First-principles data

AgCu2RuF8 (space group P-1, No. 2)
functional: r²SCAN
local magnetic moment on Ag: 0.05 μB
local magnetic moment on Cu: 0.65 μB
local magnetic moment on Ru: 0.80 μB